Crystal, Symmetry, System, Theory, Remark, Result, experimental value
gamma′-V₂O₅, -, temperature: 300, r²SCAN+U, -, "lattice thermal conductivity along the most conductive direction at 300 K (BTE, r2SCAN+U) 3.44 W m⁻¹ K⁻¹; r2SCAN+U BTE mean phonon thermal conductivity at 300 K neglecting phonon-isotope scattering 2.13 W m⁻¹ K⁻¹; 4-phonon to total scattering rate ratio τ_4ph⁻¹/τ_tot⁻¹ for heat-carrying modes (phonon BTE, r2SCAN+U, 300 K) 20.2 %; Λ50 (r2SCAN+U phonon BTE, 300 K) 4.0 nm; κL along a at 300 K (BTE, r2SCAN+U) 1.26 W m⁻¹ K⁻¹; r2SCAN+U phonon thermal conductivity in the b direction at 300 K from the Boltzmann transport equation 3.44 W m⁻¹ K⁻¹", V2O5 (Pmmn): thermal conductivity = 4.4 W/(m K) (298 K)
V₃Tl₂O₇, P31c, temperature: 300, r²SCAN+U, without scattering by spins, "lattice thermal conductivity along the most conductive direction at 300 K (BTE, r2SCAN+U) 1.25 W m⁻¹ K⁻¹; r2SCAN+U BTE mean phonon thermal conductivity at 300 K neglecting phonon-isotope scattering 0.65 W m⁻¹ K⁻¹; κL along a at 300 K (BTE, r2SCAN+U) 0.35 W m⁻¹ K⁻¹; r2SCAN+U phonon thermal conductivity in the b direction at 300 K from the Boltzmann transport equation 0.35 W m⁻¹ K⁻¹; κL along c at 300 K (r2SCAN+U, phonon BTE) 1.25 W m⁻¹ K⁻¹", -